| Formula | Functional | Valence band offset of K₂Te with respect to PbS [eV] |
|---|---|---|
| cubic PbS(100) with an antifluorite K₂Te(111) overlayer | r²SCAN+rVV10 with HSE06 band edges | -0.79 |